C<sub>4</sub>H<sub>14</sub>N<sub>2</sub>O<sub>10</sub>Te<sub>2</sub>V<sub>2</sub> (No. 14) by r2SCAN+U+rVV10 -> formation energy from the elements -0.91 eV per atom
Ti5V8 (R-3m) by r2SCAN -> magnetic moment per atom 0.29 μB per atom
Hf<sub>2</sub>Ir<sub>2</sub>La (No. 139) by r2SCAN -> hyperbolic spectral bandwidth Δ(ħω) 0.00 eV, average interband ε₂ between 800 and 2500 nm 27
InGa2P3 (P3m1) by DD-PBE0 -> theoretical lowest direct band-gap energy E<sub>dir</sub> 1.504 eV
AgCdCuSiTe<sub>4</sub> (No. 82), In<sub>Cd</sub> by r2SCAN+rVV10 with HSE06 band edges -> ZPL (h⁺ capture at q = 0) 1.00 eV, relaxation energy for hole capture in charge state 0 0.21 eV, mean phonon energy of the q → q + 1 hole-capture transition with q = 0 20 meV, lower bound on the electron–phonon coupling strength (Huang–Rhys S) for hole capture at defect charge 0 10.3, classical energy barrier for hole capture by multiphonon emission at charge 0 0.76 eV, emission maximum assuming radiative hole capture by a center of charge 0 0.80 eV
Ga<sub>2</sub>PoTe<sub>4</sub> (No. 87) by r2SCAN+D3(BJ) -> lowest optical-branch frequency at the BZ center (negative for an imaginary mode) 65.88 1/cm, direction-averaged optical dielectric constant 12.22, isotropically averaged refractive index n(λ → ∞) 3.496
wurtz-stannite Cu<sub>2</sub>MgSe<sub>4</sub>Si, +1.2% strain applied along the [010] axis by LDA -> energy difference ΔE with respect to the unstrained lattice 0.676 meV atom⁻¹, longitudinal stress in uniaxial tension (+) or compression (−) 0.855 GPa
HgLaMg<sub>2</sub>P<sub>3</sub> (No. 194) by r2SCAN -> atomic volume 24.1 Å³ per atom
V7Os (I4/mmm) by r2SCAN -> Fermi-level density of states g(E<sub>F</sub>) in the presence of SOC 1.03 per eV per atom, binding energy per atom relative to free atoms (SOC included) 5.26 eV per atom
Ag<sub>4</sub>Te<sub>4</sub>Ti (No. 121), absolute temperature 300 K by r2SCAN+rVV10 -> lattice thermal conductivity κ<sub>L</sub> of an individual 100 nm crystallite along the a axis 0.49 W/(m K), lattice contribution to the thermal conductivity along b within one grain of size 100 nm 0.49 W/(m K), grain-interior phonon thermal conductivity parallel to c at 100 nm grain size 0.32 W/(m K)
MgO<sub>2</sub>Zn (No. 123), pressure: 10 GPa by PBEsol+D3 -> atomic volume 8.9 Å³ per atom
RhPSe (P213) by HSE06 -> theoretical minimum vertical gap between the valence and conduction bands 2.11 eV, theoretical E<sub>g</sub> (with SOC) 1.82 eV